Compound & Space group & System & Method & Result \\
\hline
KSn$_{2}$Br$_{5}$ & I4/mcm & (213) facet & r2SCAN+rVV10 & surface energy 0.2 J/m² \\
ZrTi$_{2}$Ni$_{9}$ & R3m & - & r²SCAN & Drude plasma frequency 2.22 eV; rms Fermi velocity ⟨v_F²⟩^(1/2) 2.60 ×10⁵ m/s; ρ$_{0λ}$ product 37.7 ×10⁻¹⁶ Ω m²; minimum plasma energy ħω_p 2.10 eV; Drude plasma energy (maximum over directions) 2.44 eV; ρλ product along the best axis 24.5 ×10⁻¹⁶ Ω m² \\
Li4H16As3PC4O12 & P1 & - & TASK & calculated bandgap energy 7.0 eV \\
BaSnF6 & R-3m & - & PBEsol+D3 & cell volume per atom 15 Å³ per atom \\